Calculated properties

crystal	space group	method	remark	magnetic moment [μB/formula unit]
Y3IrO7	C2221	DFT-HSE06	not the ground state	2.00
KSr3Ti2Ta2O12	P-4m2	DFT-r2SCAN	-	0.00
V2InN	P63/mmc	DFT-PBEsol	-	0.00
TiTaPb	P4/nmm	DFT-r2SCAN	-	0.00
MgCdSe2	I-42d	r²SCANh	-	0.00
LaMg2Bi2	P-3m1	r²SCAN+rVV10	-	0.00
LiLuAl2	F-43m	DFT-r2SCAN	-	0.00
PuMnAl2	Cmcm	DFT-r2SCAN	-	2.97